Computed values

double perovskite La2MgPtO6, vacant La site / r2SCAN with HSE06 band edges (remark: further charges may be stable) / ZPL position for electron capture by a center of charge -2 2.84 eV / Franck–Condon shift for electron capture at charge -2 0.78 eV / ⟨ħω⟩ (e⁻ capture, initial q = -2) 63 meV / Huang–Rhys factor (lower bound) for electron capture in the -2 charge state 12.3 / classical energy barrier to non-radiative electron capture by the defect in charge state -2 1.38 eV / PL peak position for radiative electron capture by the -2 charge state 2.07 eV
Cu2Ga2Se3S (C2, no. 5) / r2SCAN + SOC (remark: The undoped crystal's own electrons and holes change the coefficient by 10 μV/K or more up to 10¹⁸ per cm³ at 900 K, and the second set's often at heavier doping and lower temperature too. Those values hang on the gap, and on giving electrons and holes the same relaxation time. r2SCAN usually makes a gap too narrow. HSE06 gives these bands a gap of 1.51 eV) / σ/τ in the direction of maximum conductivity at zero doping and T = 600 K 0.0036 ×10¹⁸ per Ω m s / σ/τ in the direction of maximum conductivity at zero doping and T = 900 K 0.073 ×10¹⁸ per Ω m s / σ_2/τ (undoped, 600 K) 0.0033 ×10¹⁸ per Ω m s / σ_2/τ (undoped, 900 K) 0.070 ×10¹⁸ per Ω m s / intrinsic conductivity per relaxation time σ/τ at 600 K along the least conductive axis 0.0031 ×10¹⁸ per Ω m s / intrinsic conductivity per relaxation time σ/τ at 900 K along the least conductive axis 0.066 ×10¹⁸ per Ω m s